[HSE06+SOC] Li2MgSi [P-43m], electrons: absolute Seebeck coefficient S(T = 600 K) at doping level N = 1e+18 cm⁻³ = -76 uV/K, absolute Seebeck coefficient S(T = 600 K) at doping level N = 1e+19 cm⁻³ = -368 uV/K, absolute Seebeck coefficient S(T = 600 K) at doping level N = 1e+20 cm⁻³ = -197 uV/K, absolute Seebeck coefficient S(T = 600 K) at doping level N = 1e+21 cm⁻³ = -61 uV/K
[r2SCAN+SOC] TiCoAs [Pnma], electrons (remark: The undoped crystal's own electrons and holes change the coefficient by 10 μV/K or more up to 10²⁰ per cm³ at 300 K, up to 10²¹ at 600 K and up to 10²¹ at 900 K, and the second set's often at heavier doping and lower temperature too. Those values hang on the overlap, and on giving electrons and holes the same relaxation time. r2SCAN can close a real gap. HSE06 gives these bands no gap): absolute Seebeck coefficient S(T = 600 K) at doping level N = 1e+18 cm⁻³ = -11 uV/K, absolute Seebeck coefficient S(T = 600 K) at doping level N = 1e+19 cm⁻³ = -11 uV/K, absolute Seebeck coefficient S(T = 600 K) at doping level N = 1e+20 cm⁻³ = -16 uV/K, absolute Seebeck coefficient S(T = 600 K) at doping level N = 1e+21 cm⁻³ = -47 uV/K
[HSE06+SOC] Ag3PS4 [Pmn21], holes: absolute Seebeck coefficient S(T = 600 K) at doping level N = 1e+18 cm⁻³ = 612 uV/K, absolute Seebeck coefficient S(T = 600 K) at doping level N = 1e+19 cm⁻³ = 415 uV/K, absolute Seebeck coefficient S(T = 600 K) at doping level N = 1e+20 cm⁻³ = 226 uV/K, absolute Seebeck coefficient S(T = 600 K) at doping level N = 1e+21 cm⁻³ = 86 uV/K
[HSE06+SOC] tetragonal CsAuCl₃ perovskite [I4/mmm], free holes: absolute Seebeck coefficient S(T = 600 K) at doping level N = 1e+18 cm⁻³ = 588 uV/K, absolute Seebeck coefficient S(T = 600 K) at doping level N = 1e+19 cm⁻³ = 391 uV/K, absolute Seebeck coefficient S(T = 600 K) at doping level N = 1e+20 cm⁻³ = 204 uV/K, absolute Seebeck coefficient S(T = 600 K) at doping level N = 1e+21 cm⁻³ = 62 uV/K
[r2SCAN+SOC] KH₂PO₄ [P1̄], electron transport: absolute Seebeck coefficient S(T = 600 K) at doping level N = 1e+18 cm⁻³ = -500 uV/K, absolute Seebeck coefficient S(T = 600 K) at doping level N = 1e+19 cm⁻³ = -304 uV/K, absolute Seebeck coefficient S(T = 600 K) at doping level N = 1e+20 cm⁻³ = -128 uV/K
[HSE06+SOC] tetragonal CsSrCl₃, free holes: absolute Seebeck coefficient S(T = 600 K) at doping level N = 1e+18 cm⁻³ = 818 uV/K, absolute Seebeck coefficient S(T = 600 K) at doping level N = 1e+19 cm⁻³ = 620 uV/K, absolute Seebeck coefficient S(T = 600 K) at doping level N = 1e+20 cm⁻³ = 422 uV/K, absolute Seebeck coefficient S(T = 600 K) at doping level N = 1e+21 cm⁻³ = 232 uV/K
[HSE06+SOC] Sr₂Bi₂O₇ [Imma], electron transport: absolute Seebeck coefficient S(T = 600 K) at doping level N = 1e+18 cm⁻³ = -433 uV/K, absolute Seebeck coefficient S(T = 600 K) at doping level N = 1e+19 cm⁻³ = -241 uV/K, absolute Seebeck coefficient S(T = 600 K) at doping level N = 1e+20 cm⁻³ = -86 uV/K
[r2SCAN+SOC] Ga₇BN₈ [Cm], free holes: absolute Seebeck coefficient S(T = 600 K) at doping level N = 1e+18 cm⁻³ = 723 uV/K, absolute Seebeck coefficient S(T = 600 K) at doping level N = 1e+19 cm⁻³ = 525 uV/K, absolute Seebeck coefficient S(T = 600 K) at doping level N = 1e+20 cm⁻³ = 329 uV/K, absolute Seebeck coefficient S(T = 600 K) at doping level N = 1e+21 cm⁻³ = 152 uV/K
[r2SCAN+SOC] Mg₂ScSbO₆ [R3], electron transport: absolute Seebeck coefficient S(T = 600 K) at doping level N = 1e+18 cm⁻³ = -532 uV/K, absolute Seebeck coefficient S(T = 600 K) at doping level N = 1e+19 cm⁻³ = -339 uV/K, absolute Seebeck coefficient S(T = 600 K) at doping level N = 1e+20 cm⁻³ = -181 uV/K, absolute Seebeck coefficient S(T = 600 K) at doping level N = 1e+21 cm⁻³ = -113 uV/K
[r2SCAN+SOC] Mg₂HfO₄ [Fd3̄m], free holes: absolute Seebeck coefficient S(T = 600 K) at doping level N = 1e+18 cm⁻³ = 832 uV/K, absolute Seebeck coefficient S(T = 600 K) at doping level N = 1e+19 cm⁻³ = 633 uV/K, absolute Seebeck coefficient S(T = 600 K) at doping level N = 1e+20 cm⁻³ = 435 uV/K, absolute Seebeck coefficient S(T = 600 K) at doping level N = 1e+21 cm⁻³ = 238 uV/K
[HSE06+SOC] Ba₂Mg₂P₃ [C2/m], electron transport: absolute Seebeck coefficient S(T = 600 K) at doping level N = 1e+18 cm⁻³ = -595 uV/K, absolute Seebeck coefficient S(T = 600 K) at doping level N = 1e+19 cm⁻³ = -397 uV/K, absolute Seebeck coefficient S(T = 600 K) at doping level N = 1e+20 cm⁻³ = -200 uV/K, absolute Seebeck coefficient S(T = 600 K) at doping level N = 1e+21 cm⁻³ = -36 uV/K
[HSE06+SOC] Ge₂Sb₂Se₅ [P3̄m1], electron transport: absolute Seebeck coefficient S(T = 600 K) at doping level N = 1e+18 cm⁻³ = -361 uV/K, absolute Seebeck coefficient S(T = 600 K) at doping level N = 1e+19 cm⁻³ = -233 uV/K, absolute Seebeck coefficient S(T = 600 K) at doping level N = 1e+20 cm⁻³ = -127 uV/K
[r2SCAN+SOC] Ag₂HgGeTe₂Se₂ [C2], electron transport (remark: The undoped crystal's own electrons and holes change the coefficient by 10 μV/K or more up to 10¹⁸ per cm³ at 600 K and up to 10¹⁹ at 900 K, and the second set's often at heavier doping and lower temperature too. Those values hang on the gap, and on giving electrons and holes the same relaxation time. r2SCAN usually makes a gap too narrow. HSE06 gives these bands a gap of 0.46 eV): absolute Seebeck coefficient S(T = 600 K) at doping level N = 1e+18 cm⁻³ = -146 uV/K, absolute Seebeck coefficient S(T = 600 K) at doping level N = 1e+19 cm⁻³ = -166 uV/K, absolute Seebeck coefficient S(T = 600 K) at doping level N = 1e+20 cm⁻³ = -117 uV/K
[r2SCAN+SOC] K3Si(NO3)F6 [P63/mmc], holes (remark: The holes are so heavy that they may hop rather than move in bands, which the calculation assumes): absolute Seebeck coefficient S(T = 600 K) at doping level N = 1e+18 cm⁻³ = 740 uV/K, absolute Seebeck coefficient S(T = 600 K) at doping level N = 1e+19 cm⁻³ = 542 uV/K, absolute Seebeck coefficient S(T = 600 K) at doping level N = 1e+20 cm⁻³ = 343 uV/K, absolute Seebeck coefficient S(T = 600 K) at doping level N = 1e+21 cm⁻³ = 141 uV/K
[r2SCAN+SOC] Bi3ScS6 [P21/m], electrons (remark: The undoped crystal's own electrons and holes change the coefficient by 10 μV/K or more up to 10¹⁹ per cm³ at 900 K, and the second set's often at heavier doping and lower temperature too. Those values hang on the gap, and on giving electrons and holes the same relaxation time. r2SCAN usually makes a gap too narrow. HSE06 gives these bands a gap of 1.07 eV): absolute Seebeck coefficient S(T = 600 K) at doping level N = 1e+18 cm⁻³ = -574 uV/K, absolute Seebeck coefficient S(T = 600 K) at doping level N = 1e+19 cm⁻³ = -380 uV/K, absolute Seebeck coefficient S(T = 600 K) at doping level N = 1e+20 cm⁻³ = -193 uV/K, absolute Seebeck coefficient S(T = 600 K) at doping level N = 1e+21 cm⁻³ = -30 uV/K
[HSE06+SOC] BiInS₂ [C2/m], free holes: absolute Seebeck coefficient S(T = 600 K) at doping level N = 1e+18 cm⁻³ = 26 uV/K, absolute Seebeck coefficient S(T = 600 K) at doping level N = 1e+19 cm⁻³ = 27 uV/K, absolute Seebeck coefficient S(T = 600 K) at doping level N = 1e+20 cm⁻³ = 32 uV/K, absolute Seebeck coefficient S(T = 600 K) at doping level N = 1e+21 cm⁻³ = 15 uV/K